Computed values

TlCuO2 (P6_3/mmc) | PET-MAD-S 1.6 (machine-learned potential) | unit cell volume 122.2 Å³ | number of formula units Z 2 | volume per atom 15.28 Å³
InCu3Au2 (P-6m2) | DFT (LDA) | unit cell volume (6 atoms) 89.73 Å³ | volume per atom 14.96 Å³
Mo2O5 (C2/c) | r2SCAN+U | unit cell volume (Z = 4) 429.2 Å³
HfZrSi3Ge (Cm) | DFT (PBEsol) | unit cell volume (24 atoms) 395.3 Å³